- θ-Al2O3 (C2/m): DFT-r2SCAN first-shell ⟨d⟩ at the Al site 1.861 angstrom